DFT results

- Sr$_{2}$CaF$_{6}$ (space group Immm): DFT (r2SCAN) static relative permittivity 7.0
- SrZnMn(PO$_{4}$)$_{2}$ (space group P$\bar{1}$): r2SCAN+U and HSE06 static relative permittivity 9.1
- Mg2CdZn2S5 (space group I-4m2), +3% biaxial strain in the (001) plane, other dimensions held: DFT (r2SCAN) static relative permittivity 8.5
- ScIn$_{3}$Ga$_{2}$N$_{6}$ (space group P3m1): DFT-PBEsol (remark: doubtful) static relative permittivity 13.0